Q: What does DFT-PBEsol give for palladosilicide (palladium silicide)?
A: The unit-cell volume is 125.2 Å³ and the number of formula units Z is 3.

Q: What does SevenNet-0 (machine-learned potential) give for L12 scandium trialuminide?
A: The volume of the conventional unit cell (4 atoms) is 69.86 Å³.

Task: estimate the DFT-PBEsol result for MgSiN2 (R-3m).
Answer: unit cell volume (hexagonal axes) 102.6 Å³ and number of atoms in the cell 12

Task: estimate the DFT-r2SCAN result for Al₄MnNi₂Ru (P4/mmm, tetragonal).
Answer: cell volume (8 atoms) 100.8 Å³ and volume per atom 12.60 Å³

Q: What does DFT-r2SCAN give for GdY7O12 (I212121)?
A: The cell volume V is 1202 Å³ and the number of atoms in the cell is 80.

Q: What does r²SCAN+rVV10 give for Ga₂MgZn₃ (Immm, orthorhombic)?
A: The unit-cell volume is 398.9 Å³ and the number of atoms in the cell is 24.

Q: What does PET-OMAD-S (machine-learned potential) give for MgPbSr₂Te₄ (P2/m, monoclinic)?
A: The cell volume V is 263.6 Å³, the number of atoms in the cell is 8 and the volume per atom is 32.95 Å³.

Task: estimate the DFT-PBE result for CaNPb₃ (Pm-3m, cubic).
Answer: cell volume 134.8 Å³ and number of formula units Z 1